According to r2SCAN, Ga$_3$Cm(BO$_3$)$_4$ in R32 has a per-atom electron population of the occupied Ga(4s) states of 0.5, an occupied Ga 4s band center relative to the valence band maximum of -6.88 eV, a per-atom electron population of the occupied Ga(4p) states of 0.8, an occupied Ga 4p band center relative to the valence band maximum of -4.73 eV, a Cm 6d electron count per atom (filled states) of 1.1 and a center of gravity of occupied Cm 6d states relative to the valence band edge E$_v$ of -3.39 eV.

At the RPA+ on r²SCAN's orbitals level, N$_{i}$ migration in ordered In$_{0.5}$Ga$_{0.5}$As (ordered zinc-blende, neutral, unpaired electrons: 1) (remark: In r2SCAN, at the highest saddle, a mostly filled level lies 0.45 eV above the host's conduction edge, so with that method's gap the defect may not hold this charge there; The program warned of lost_moment) shows a migration energy barrier E$_m$ within the (0 0 1) plane of 0.78 eV.

At the HSE06 level, the F$\bar{4}$3m CdS (110)/I$\bar{4}$2d CdGeAs$_2$ (110) heterojunction (remark: not checked against measurements) shows a valence band offset (film relative to the substrate) of -1.40 eV and a conduction band offset (film relative to the substrate) of 0.25 eV.

At the r2SCAN level, intermetallic Sc$_5$Rh$_6$Au in Immm (remark: metallic, and in good metals electrons carry most of the heat) shows a K/μ of 2.80, a longitudinal wave velocity of 5.13 km/s, a transverse sound velocity of 2.52 km/s, a Debye-averaged speed of sound of 2.83 km/s, a Debye temp. of 333 K and a glass limit of κ$_{lat}$ of 0.88 W m⁻¹ K⁻¹.